Computed values

Within r2SCAN ΔSCF with a full core hole, the Si(NH)–Si dimer terminated by H₃C (left) and H (right) at a strain of +2% is found to have a shift in 2p binding energy of the Si atom on the right of 0.23 eV.
HfBe₄C₃ in #166 was studied in r2SCAN+rVV10, where its ΔH_f equals -0.5 eV atom⁻¹.
NiSiTe in #216 was studied in GGA-PBEsol, where its atomic volume equals 18 Å³/atom.
Within r²SCAN, Li₂TiO₃ in #151 is found to have a shear modulus of 104.5 GPa and a Young's modulus of elasticity of 253 GPa.
Within r²SCAN, Fe₃Ni₃Se₈ in #12 is found to have a magnetization M of 0.3 μB per atom.
half-Heusler MgNiSb in F-43m was studied in GGA-PBEsol, where its atomic volume equals 18 Å³/atom.
PrIrCuGe₂ in #129 was studied in GGA-PBE (remark: 4f moments left out), where its magnetization M equals 0.0 μB per atom.
Within r²SCAN, Li₅Sr in #191 is found to have an atomic volume of 27 Å³/atom.